Calculated properties

crystal, space group, system, method, result
TlPaS3, R-3, -, r2SCAN+rVV10, hydrostatic bulk modulus 23.0 GPa
SrAg5, F-43m, -, r2SCAN, electron-phonon coupling constant λ 0.428; electrons' mean free path at 300 K 8.589 nm
Sn3SiO8, C222, -, PBEsol, formation energy -1.8 eV/atom
Sr3CaO4, Cmmm, at 300 K, r2SCAN, median free path (heat carriers) 52 nm; median speed (heat carriers) 3.4 km/s; median lifetime (heat carriers) 14 ps
lithium zinc orthogermanate (Li2ZnGeO4), Pmn2_1, -, r2SCAN shifted to the HSE06 gap, onset of direct absorption at 1 per μm 5.06 eV; calculated onset above band gap 0.01 eV; onset of direct absorption at 10 per μm 5.56 eV; direct absorption at 589 nm 0.00 per μm; efficiency of an ideal solar cell 0.5 μm thick by direct absorption 0.0 %
Rb4IrO4, I4/m, -, r2SCAN, energy above hull 7 meV/atom; cohesive energy 3.72 eV/atom; density 5.28 g/cm³; formation energy with spin-orbit coupling -1.341 eV/atom
Hf3Ir2CuAl3, P-62m, -, r2SCAN, permittivity at 633 nm (ε1) -2.1; permittivity at 633 nm (ε2) 26
PuVF6, P-1, -, HSE06, calculated least direct gap 2.74 eV